Simulation summary

- CaAl₄O₇ (C2/c), nitrogen substituting for oxygen, site 8f at 0.19 0.44 0.08: r2SCAN with HSE06 band edges emission bandwidth at room temperature for electron capture by a center of charge 0 0.84 eV
- MgBeSn₂P₄ (I-4), missing magnesium atom: r2SCAN with HSE06 band edges (remark: further charges may be stable) 300 K emission peak width (FWHM) for capture of a VBM hole by the -2 charge state 0.20 eV
- hexagonal BaTiO₃ (P6₃/mmc), barium self-interstitial: r2SCAN with HSE06 band edges (remark: The perfect crystal gains by a distortion that a defect or a carrier set off in another calculation, so it is probably unstable at 0 K, and these numbers are for the undistorted form) 300 K emission peak width (FWHM) for capture of a VBM hole by the +1 charge state 0.63 eV
- Cd₃BeSe₄ (P-43m), missing cadmium atom: r2SCAN+rVV10 with HSE06 band edges (remark: further charges may be stable) emission bandwidth at room temperature for electron capture by a center of charge -1 0.36 eV